At the r2SCAN+rVV10 with HSE06 band edges level, Fm3̄m KCl(100) on an I4̄2d AgAlTe₂(110) substrate shows a band offset VBM(KCl) − VBM(AgAlTe₂) of -2.70 eV and a band offset CBM(KCl) − CBM(AgAlTe₂) of 1.93 eV.

At the r2SCAN+rVV10 with HSE06 band edges level, Pnma SrCaSi(100) on an I4₁/amd TiO₂(101) substrate shows a band offset VBM(SrCaSi) − VBM(TiO₂) of 2.92 eV and a band offset CBM(SrCaSi) − CBM(TiO₂) of 0.17 eV.

According to r2SCAN+rVV10 with HSE06 band edges, R3̄m GeSb₂Te₄(0001) on a P6₃mc CdSe(101̄0) substrate has a band offset VBM(GeSb₂Te₄) − VBM(CdSe) of 0.94 eV.

According to r2SCAN+rVV10 with HSE06 band edges, R-3m NaLuS2(10-14) on Pm-3m BaSnO3(110) has a band offset VBM(NaLuS₂) − VBM(BaSnO₃) of 2.09 eV and a band offset CBM(NaLuS₂) − CBM(BaSnO₃) of 2.75 eV.

According to r2SCAN+rVV10 with HSE06 band edges, I4̄2d ZnSnAs₂(110) on a F4̄3m BAs(110) substrate has a band offset VBM(ZnSnAs₂) − VBM(BAs) of -0.32 eV and a band offset CBM(ZnSnAs₂) − CBM(BAs) of -1.43 eV.

At the r2SCAN+rVV10 with HSE06 band edges level, P63mc AlN(0001)A on P63/mmc WS2(0001) shows a band offset VBM(AlN) − VBM(WS₂) of -0.61 eV and a band offset CBM(AlN) − CBM(WS₂) of 3.53 eV.

At the r2SCAN+rVV10 with HSE06 band edges level, Cm B4C(010) on Fm-3m LuN(100) shows a band offset VBM(B₄C) − VBM(LuN) of -0.22 eV and a band offset CBM(B₄C) − CBM(LuN) of 2.50 eV.

At the r2SCAN+rVV10 with HSE06 band edges level, I222 Ag₂BaSnSe₄(001) on a Fm3̄m NaBr(110) substrate shows a band offset VBM(Ag₂BaSnSe₄) − VBM(NaBr) of 2.87 eV and a band offset CBM(Ag₂BaSnSe₄) − CBM(NaBr) of -1.59 eV.

According to r2SCAN+rVV10 with HSE06 band edges, Cm AlGa₃N₄(010) [wurtzite (11-20)] on a P4̄3m Cu₃VS₄(100) substrate has a band offset VBM(AlGa₃N₄) − VBM(Cu₃VS₄) of -0.11 eV and a band offset CBM(AlGa₃N₄) − CBM(Cu₃VS₄) of 1.62 eV.

At the r2SCAN+rVV10 with HSE06 band edges level, Fm3̄m SrF₂(111) on a P4₁2₁2 SiO₂(001) substrate shows a band offset VBM(SrF₂) − VBM(SiO₂) of -0.647 eV and a band offset CBM(SrF₂) − CBM(SiO₂) of 0.869 eV.

At the r2SCAN+rVV10 with HSE06 band edges level, C2/c Ta2O5(110) on Pnnm PtO2(100) shows a band offset VBM(Ta₂O₅) − VBM(PtO₂) of -0.272 eV and a band offset CBM(Ta₂O₅) − CBM(PtO₂) of 2.30 eV.

According to r2SCAN+rVV10 with HSE06 band edges, Fm3̄m Rb₂Se(111) on a P6₃/mmc MoS₂(0001) substrate has a band offset VBM(Rb₂Se) − VBM(MoS₂) of 0.88 eV and a band offset CBM(Rb₂Se) − CBM(MoS₂) of 2.06 eV.